DFT results

| formula | symmetry | method | E_onset (direct absorption, α = 1/μm) [eV] | calculated offset of the absorption onset above the band gap [eV] | E_onset (direct absorption, α = 10/μm) [eV] | absorption coefficient at 589 nm from direct transitions [per μm] | photovoltaic efficiency limit of a 0.5 μm film from direct optical transitions [%] |
|---|---|---|---|---|---|---|---|
| Cs2BaV2O7 | R-3m | r2SCAN shifted to the HSE06 gap | 5.24 | 0.15 | 5.28 | 0.00 | 0.0 |
| Cs₃Sr₂SnBr₉ | P3̄m1, no. 164 | r2SCAN+rVV10 shifted to the HSE06 gap | 4.29 | 0.18 | 4.41 | 0.00 | 0.0 |